DFT results

With r2SCAN with HSE06 band edges, we obtain for magnesium incorporated on the neodymium sublattice (Mg_Nd) in Bi2NdO4Br [P4/mmm, no. 123] (Δμ at the growth limit of lowest defect ΔH_f) (remark: further charges may be stable) a defect formation energy ΔH_D,q (q = +2, E_F = E_V) of 1.06 eV, a defect formation energy ΔH_D,q (q = +1, E_F = E_V) of 1.56 eV and a defect formation energy ΔH_D,q (q = -1, E_F = E_V) of 2.75 eV.
Calculations on aluminum incorporated on the beryllium sublattice (Al_Be) in alpha-beryllium dichloride [Ibam, no. 72] (Δμ at the growth limit of lowest defect ΔH_f) with r2SCAN+rVV10 with HSE06 band edges yield a defect formation energy ΔH_D,q (q = +1, E_F = E_V) of -2.67 eV, a defect formation energy ΔH_D,q (q = 0, E_F = E_V) of 2.18 eV, a defect formation energy ΔH_D,q (q = -1, E_F = E_V) of 7.86 eV, a defect formation energy ΔH_D,q (q = -2, E_F = E_V) of 14.68 eV and a defect formation energy ΔH_D,q (q = -3, E_F = E_V) of 23.13 eV.
Calculations on a lithium interstitial (Li_i) in ferroelectric lithium metaniobate (Δμ at the growth limit of lowest defect ΔH_f) with r2SCAN with HSE06 band edges (remark: further charges may be stable) yield a defect formation energy ΔH_D,q (q = +1, E_F = E_V) of -3.17 eV.
Calculations on a gallium vacancy defect (v_Ga) in GaCuTeS [Cc, no. 9] (Δμ at the growth limit of lowest defect ΔH_f) with r2SCAN with HSE06 band edges yield a defect formation energy ΔH_D,q (q = -3, E_F = E_V) of 3.95 eV.
Calculations on nickel incorporated on the silver sublattice (Ni_Ag) in AgKO [I4/mmm, no. 139] (Δμ at the growth limit of lowest defect ΔH_f) with r2SCAN with HSE06 band edges yield a defect formation energy ΔH_D,q (q = +1, E_F = E_V) of 0.09 eV, a defect formation energy ΔH_D,q (q = 0, E_F = E_V) of 1.14 eV and a defect formation energy ΔH_D,q (q = -1, E_F = E_V) of 4.35 eV.
Calculations on nitrogen incorporated on the sulfur sublattice (N_S) in Ca2Sb2S5 [P21/c, no. 14] (4e site, x = 0.5, y = 0.01, z = 0.65, in the growth limit that most favours the defect) with r2SCAN+rVV10 with HSE06 band edges yield a defect formation energy ΔH_D,q (q = -1, E_F = E_V) of 3.45 eV.
Calculations on Ge on Si's site in GeSi3O8 [P3221] (site 6c at 0.23 0.5 0.68, in the growth that favours it most) with r2SCAN with HSE06 band edges (remark: further charges may be stable) yield a defect formation energy ΔH_D,q (q = 0, E_F = E_V) of 0.40 eV.
With r2SCAN with HSE06 band edges, we obtain for a hydrogen interstitial defect (H_i) in LiB13C2 [Imma, no. 74] (Δμ at the growth limit of lowest defect ΔH_f) a defect formation energy ΔH_D,q (q = +1, E_F = E_V) of -0.11 eV and a defect formation energy ΔH_D,q (q = -1, E_F = E_V) of 2.54 eV.
Calculations on oxygen incorporated on the fluorine sublattice (O_F) in 4M-yttrium selenide fluoride (2e site, x = 0.55, y = 0.25, z = 0.04, in the growth limit that most favours the defect) with r2SCAN with HSE06 band edges yield a defect formation energy ΔH_D,q (q = 0, E_F = E_V) of 1.38 eV and a defect formation energy ΔH_D,q (q = -1, E_F = E_V) of 1.42 eV.
Calculations on nitrogen incorporated on the oxygen sublattice (N_O) in α-bismuth tetratitanate (at (0.18, 0.26, 0.72), Wyckoff 8f, defect E_form minimized over allowed chemical potentials) with r2SCAN with HSE06 band edges yield a defect formation energy ΔH_D,q (q = +3, E_F = E_V) of -1.12 eV, a defect formation energy ΔH_D,q (q = 0, E_F = E_V) of 3.48 eV and a defect formation energy ΔH_D,q (q = -1, E_F = E_V) of 4.66 eV.
Calculations on Tb on Na's site in Na14Cd2O9 [P-3] (site 6g at 0.04 0.36 0.09, in the growth that favours it most) with r2SCAN with HSE06 band edges (remark: further charges may be stable) yield a defect formation energy ΔH_D,q (q = +2, E_F = E_V) of -2.16 eV.
With r2SCAN with HSE06 band edges, we obtain for an oxygen vacancy defect (v_O) in BaHfP2O8 [P-3m1, no. 164] (Wyckoff position 2d (1/3, 2/3, 0.06), most favorable growth conditions for the defect) (remark: further charges may be stable; The perfect crystal gains by a distortion that a defect or a carrier set off in another calculation, so it is probably unstable at 0 K, and these numbers are for the undistorted form; From another starting structure this defect rearranged the whole cell, so a lower form exists, its energies are upper limits, and its levels may be wrong) a defect formation energy ΔH_D,q (q = +2, E_F = E_V) of -3.98 eV, a defect formation energy ΔH_D,q (q = +1, E_F = E_V) of -1.87 eV and a defect formation energy ΔH_D,q (q = 0, E_F = E_V) of 0.89 eV.
With r2SCAN with HSE06 band edges, we obtain for a sulfur-on-cadmium antisite defect (S_Cd) in CdAg2SiS4 [Pmn21, no. 31] (Δμ at the growth limit of lowest defect ΔH_f) a defect formation energy ΔH_D,q (q = 0, E_F = E_V) of 1.42 eV, a defect formation energy ΔH_D,q (q = -1, E_F = E_V) of 2.48 eV and a defect formation energy ΔH_D,q (q = -2, E_F = E_V) of 3.83 eV.
With r2SCAN+rVV10 with HSE06 band edges, we obtain for a scandium vacancy defect (v_Sc) in Sc2TeS2 [Immm, no. 71] (Δμ at the growth limit of lowest defect ΔH_f) (remark: further charges may be stable) a defect formation energy ΔH_D,q (q = +3, E_F = E_V) of 3.07 eV, a defect formation energy ΔH_D,q (q = +1, E_F = E_V) of 2.90 eV, a defect formation energy ΔH_D,q (q = -1, E_F = E_V) of 3.84 eV, a defect formation energy ΔH_D,q (q = -2, E_F = E_V) of 4.05 eV and a defect formation energy ΔH_D,q (q = -3, E_F = E_V) of 4.49 eV.
With r2SCAN with HSE06 band edges, we obtain for indium incorporated on the germanium sublattice (In_Ge) in half-Heusler PtTiGe [F-43m, no. 216] (Δμ at the growth limit of lowest defect ΔH_f) a defect formation energy ΔH_D,q (q = 0, E_F = E_V) of 0.78 eV and a defect formation energy ΔH_D,q (q = -1, E_F = E_V) of 0.82 eV.
With r2SCAN with HSE06 band edges, we obtain for S vacancy in LaAgOS [P4/nmm] (in the growth that favours it most) (remark: further charges may be stable; The perfect crystal gains by a distortion that a defect or a carrier set off in another calculation, so it is probably unstable at 0 K, and these numbers are for the undistorted form) a defect formation energy ΔH_D,q (q = +2, E_F = E_V) of 0.03 eV, a defect formation energy ΔH_D,q (q = +1, E_F = E_V) of 0.87 eV and a defect formation energy ΔH_D,q (q = 0, E_F = E_V) of 1.71 eV.
Calculations on nickel incorporated on the indium sublattice (Ni_In) in In5AgSe8 [P-42m, no. 111] (1b position, fractional coordinates 0.5, 0.5, 0.5, optimal growth conditions for forming the defect) with r2SCAN+rVV10 with HSE06 band edges (remark: further charges may be stable) yield a defect formation energy ΔH_D,q (q = -1, E_F = E_V) of 1.45 eV and a defect formation energy ΔH_D,q (q = -2, E_F = E_V) of 2.95 eV.
Calculations on a lead vacancy defect (v_Pb) in PbNaB5O9 [P21/c, no. 14] (Δμ at the growth limit of lowest defect ΔH_f) with r2SCAN with HSE06 band edges yield a defect formation energy ΔH_D,q (q = +1, E_F = E_V) of 2.83 eV, a defect formation energy ΔH_D,q (q = -1, E_F = E_V) of 4.34 eV and a defect formation energy ΔH_D,q (q = -2, E_F = E_V) of 7.20 eV.
Calculations on a hydrogen interstitial defect (H_i) in AlPd2Hf2Sb [I-42d, no. 122] (Δμ at the growth limit of lowest defect ΔH_f) with r2SCAN with HSE06 band edges (remark: further charges may be stable) yield a defect formation energy ΔH_D,q (q = +1, E_F = E_V) of 0.69 eV and a defect formation energy ΔH_D,q (q = -1, E_F = E_V) of 2.01 eV.
With r2SCAN with HSE06 band edges, we obtain for a silicon vacancy defect (v_Si) in LaSiBO5 [P31, no. 144] (Δμ at the growth limit of lowest defect ΔH_f) a defect formation energy ΔH_D,q (q = +2, E_F = E_V) of 2.38 eV, a defect formation energy ΔH_D,q (q = +1, E_F = E_V) of 3.63 eV, a defect formation energy ΔH_D,q (q = 0, E_F = E_V) of 4.87 eV, a defect formation energy ΔH_D,q (q = -1, E_F = E_V) of 7.15 eV, a defect formation energy ΔH_D,q (q = -3, E_F = E_V) of 13.05 eV and a defect formation energy ΔH_D,q (q = -4, E_F = E_V) of 16.00 eV.
Calculations on nitrogen incorporated on the sulfur sublattice (N_S) in DyCsS4 [P4/nbm, no. 125] (Δμ at the growth limit of lowest defect ΔH_f) with r2SCAN+rVV10 with HSE06 band edges (remark: further charges may be stable) yield a defect formation energy ΔH_D,q (q = +1, E_F = E_V) of 3.73 eV, a defect formation energy ΔH_D,q (q = 0, E_F = E_V) of 3.27 eV and a defect formation energy ΔH_D,q (q = -1, E_F = E_V) of 3.96 eV.
Calculations on bromine incorporated on the sulfur sublattice (Br_S) in orthorhombic lanthanum disulphide (Wyckoff 4c, x = 0.39, y = 0.25, z = 0.14, in the chemical potential limit that most favors the defect) with r2SCAN with HSE06 band edges yield a defect formation energy ΔH_D,q (q = +1, E_F = E_V) of -0.11 eV, a defect formation energy ΔH_D,q (q = 0, E_F = E_V) of 1.18 eV and a defect formation energy ΔH_D,q (q = -1, E_F = E_V) of 2.80 eV.
Calculations on a lithium interstitial defect (Li_i) in tetragonal zirconium(IV) oxide (Δμ at the growth limit of lowest defect ΔH_f) with r2SCAN with HSE06 band edges (remark: further charges may be stable) yield a defect formation energy ΔH_D,q (q = +1, E_F = E_V) of -3.12 eV and a defect formation energy ΔH_D,q (q = 0, E_F = E_V) of 2.36 eV.
With r2SCAN with HSE06 band edges, we obtain for an oxygen vacancy defect (v_O) in Tb3ONSe2 [C2/m, no. 12] (Δμ at the growth limit of lowest defect ΔH_f) (remark: further charges may be stable) a defect formation energy ΔH_D,q (q = +2, E_F = E_V) of -3.31 eV, a defect formation energy ΔH_D,q (q = +1, E_F = E_V) of -1.64 eV and a defect formation energy ΔH_D,q (q = 0, E_F = E_V) of 0.72 eV.
Calculations on F vacancy in Mg2NF [I41/amd] (in the growth that favours it most) with r2SCAN with HSE06 band edges yield a defect formation energy ΔH_D,q (q = -1, E_F = E_V) of 3.64 eV.
Calculations on sodium incorporated on the potassium sublattice (Na_K) in antifluorite dipotassium hexachloroplatinate (Δμ from equilibrium with the host's decomposition products) with r2SCAN+rVV10 with HSE06 band edges yield a defect formation energy ΔH_D,q (q = 0, E_F = E_V) of 0.66 eV.
Calculations on a bismuth-on-barium antisite defect (Bi_Ba) in InBiBa2S5 [Cmc21, no. 36] (at (0, 0.11, 0) on Wyckoff site 4a, growth optimized to form this defect) with r2SCAN+rVV10 with HSE06 band edges yield a defect formation energy ΔH_D,q (q = +1, E_F = E_V) of -0.84 eV, a defect formation energy ΔH_D,q (q = 0, E_F = E_V) of 1.07 eV and a defect formation energy ΔH_D,q (q = -1, E_F = E_V) of 3.67 eV.
Calculations on chlorine incorporated on the oxygen sublattice (Cl_O) in Bi2TeO6 [P21/c, no. 14] (4e site (0.26, 0.78, 0.1), in equilibrium with the decomposition products of the host) with r2SCAN with HSE06 band edges yield a defect formation energy ΔH_D,q (q = +1, E_F = E_V) of -0.08 eV, a defect formation energy ΔH_D,q (q = 0, E_F = E_V) of 3.09 eV and a defect formation energy ΔH_D,q (q = -1, E_F = E_V) of 5.88 eV.
With r2SCAN with HSE06 band edges, we obtain for fluorine incorporated on the oxygen sublattice (F_O) in GeS2O6 [P21/c, no. 14] (4e site, x = 0.3, y = 0.72, z = 0.59, in the growth limit that most favours the defect) a defect formation energy ΔH_D,q (q = +1, E_F = E_V) of -1.28 eV, a defect formation energy ΔH_D,q (q = 0, E_F = E_V) of 1.11 eV and a defect formation energy ΔH_D,q (q = -1, E_F = E_V) of 5.34 eV.
With r2SCAN with HSE06 band edges, we obtain for an oxygen vacancy defect (v_O) in alumotantite (aluminum orthotantalate) (8d (0.23, 0.19, 0.08), at the defect's most favourable chemical potentials) (remark: further charges may be stable) a defect formation energy ΔH_D,q (q = +2, E_F = E_V) of -5.29 eV, a defect formation energy ΔH_D,q (q = +1, E_F = E_V) of -1.52 eV and a defect formation energy ΔH_D,q (q = 0, E_F = E_V) of 2.60 eV.
Calculations on an aluminum-on-yttrium antisite defect (Al_Y) in yttrium aluminium monoclinic (Y4Al2O9) (4e site, x = 0.02, y = 0.1, z = 0.31, in the growth limit that most favours the defect) with r2SCAN with HSE06 band edges (remark: further charges may be stable) yield a defect formation energy ΔH_D,q (q = 0, E_F = E_V) of 1.98 eV, a defect formation energy ΔH_D,q (q = -1, E_F = E_V) of 7.88 eV and a defect formation energy ΔH_D,q (q = -2, E_F = E_V) of 13.40 eV.
Calculations on a sodium vacancy defect (v_Na) in U3CdNa4N8 [R-3m, no. 166] (9e site (0.5, 0, 0), in equilibrium with the decomposition products of the host) with r2SCAN with HSE06 band edges yield a defect formation energy ΔH_D,q (q = +3, E_F = E_V) of 2.15 eV, a defect formation energy ΔH_D,q (q = +2, E_F = E_V) of 2.18 eV and a defect formation energy ΔH_D,q (q = -1, E_F = E_V) of 2.58 eV.